Calculated properties

Ba5SSe4 (space group Immm), +0.8% uniaxial strain along [010]
functional: r2SCAN
volume: 36 Å3/atom

orthorhombic WYN3 (space group Ama2)
functional: r²SCAN + SOC
undoped electrical conductivity over relaxation time at 900 K: 0.00025 ×10¹⁸ per Ω m s

rhombohedral CdK4As2 (space group R-3m)
functional: r²SCAN+rVV10
elastic constant C11: 30.2 GPa
elastic constant C12: 10.2 GPa
elastic constant C13: 8.1 GPa
elastic constant C33: 41.1 GPa
elastic constant C44: 4.7 GPa
elastic constant C14: -1.3 GPa

monoclinic Nb2CuSe6 (space group C2/m)
functional: r²SCAN+rVV10
Cu–Se nearest-neighbor distance: 2.38 Å
Nb–Se nearest-neighbor distance: 2.60 Å

tetragonal Au2AgMg3 (space group P4/mmm)
functional: r2SCAN
Mg–Au nearest-neighbor distance: 2.82 Å
Mg–Ag nearest-neighbor distance: 2.87 Å

hexagonal WYGe3 (space group P63/mmc)
functional: r2SCAN
interband contribution to ε2 at 0.5 eV: 30
interband contribution to ε2 at 0.75 eV: 43
interband contribution to ε2 at 1 eV: 31
interband contribution to ε2 at 1.25 eV: 30
interband contribution to ε2 at 1.5 eV: 22
interband contribution to ε2 at 2 eV: 17

rhombohedral CsDySe2 (space group R-3m), on the lattice of DyTlSe2
functional: HSE06
maximum local spin moment: 4.904 μB

rhombohedral PuTm3Cs3S8 (space group R-3m)
functional: r²SCAN+rVV10
spin splitting between the valence band edges: 0.42 eV
absolute difference between majority- and minority-spin CBM energies: 1.15 eV

tetragonal IrSr4 (space group I41/amd)
functional: r2SCAN
volume: 41 Å3/atom

Ta2Si (space group Pnma), (100) surface, 10.1 Å film
functional: LDA
DOS within ~0.2 eV of EF: 0.705 states/eV per atom

rhombohedral AlCdSbTe (space group R3m), at 600 K
functional: r²SCAN+rVV10
median mean free path of heat carriers: 21 nm
median vg (heat carriers): 1.9 km s⁻¹
median lifetime of the phonons responsible for heat conduction: 11 ps

Mn2Au2O5 (space group C2)
functional: r²SCAN+U
magnetization M: 0.0 μB per atom

Bi2ScRhO6 (space group P21/c)
functional: r²SCAN shifted to the HSE06 gap + SOC
index of refraction along c at a wavelength of 589 nm: 2.73
RI at 589 nm (along b): 2.74
n(589 nm) for E ⊥ bc: 2.80

monoclinic Pd3Mg2 (space group C2/m)
functional: r2SCAN
E_form: -0.7 eV/atom

tetragonal Zr3Ba4O10(102) surface (space group I4/mmm), terminated by ZrO2 over BaO, BaO, ZrO2 and BaO, from the bulk band edges
functional: r2SCAN
surface ionization potential (IP): 4.7 eV

hexagonal AlV3Nb2 (space group P63/mmc)
functional: r2SCAN
DOS within ~0.4 eV of EF: 1.031 states/eV per atom